DFT results

With PBEsol, we obtain for Sn4S3Te (space group R-3m) a volume of the unit cell (hexagonal axes) of 608.5 Å³, a number of formula units Z of 3 and a volume per atom of 25.35 Å³.

Calculations on Ta3VS10 (space group Pm) with rVV10 yield a volume of the unit cell of 383.5 Å³, a number of formula units Z of 1 and a volume per atom of 27.39 Å³.

With PBE+D3, we obtain for AgPTe3 (space group No. 12) (remark: doubtful: it relaxed to a cell whose proportions differ from the given one's by over 8%) a unit cell volume (20 atoms) of 592.0 Å³.

Calculations on Ba2SrHf3O9 (space group P4/mmm) with PBEsol yield a unit cell volume (Z = 1) of 213.3 Å³.

Calculations on Sr3NF3 (space group P21/m) with HISS+SOC yield a conventional cell volume (14 atoms) of 259.2 Å³.

Calculations on BeCaAsH (space group No. 156) with PBEsol yield a unit cell volume of 56.38 Å³ and a number of atoms in the cell of 4.

Calculations on PtMoS2Te2 (space group No. 156) with rVV10 yield a unit-cell volume of 144.3 Å³ and a number of atoms in the cell of 6.

With rev-vdW-DF2, we obtain for SnZnS2 (space group No. 99) a cell volume V of 367.9 Å³ and a number of atoms in the cell of 16.

Calculations on In3RuMg2 (space group No. 166) with OFR2 yield a unit cell volume (hexagonal axes, 18 atoms) of 371.1 Å³ and a volume per atom of 20.61 Å³.

With r²SCAN+rVV10, we obtain for zirconium tetrachloride (space group No. 29) a conventional cell volume (20 atoms) of 541.6 Å³ and a volume per atom of 27.08 Å³.

With SevenNet-0 (machine-learned potential), we obtain for PdMgSrSi2 (space group No. 119) a unit cell volume of 202.6 Å³ and a number of atoms in the cell of 10.

With LDA, we obtain for In3CuY (space group No. 107) a cell volume (10 atoms) of 211.6 Å³.